[r²SCAN+rVV10] glassy germanium-antimony-selenium-sulfur (30 at.% Ge, 17 at.% Sb, 25 at.% Se and 28 at.% S) (remark: a learned potential made the glass): volumetric mass density = 4.302 g/cm^3, Young modulus = 23.792 GPa, CN_avg = 2.797, average bond length d_avg = 2.451 angstrom, energy of formation from the elements = -0.166 eV per atom
[r²SCAN] Ni4MgSc3 (space group R-3m, no. 166): ρ_calc = 5.41 g/cm^3, formation energy ΔE_cp relative to the most competing phases = 31 meV/atom, cohesive energy (E_coh) = 4.42 eV per atom, total density of states (TDOS) at E_F = 0.63 per eV per atom